ULiCsI6 (#163) by r2SCAN+U → field gradient's asymmetry (I) 0.66, quadrupole coupling size (I) 236 MHz, highest NQR line (I) 66.0 MHz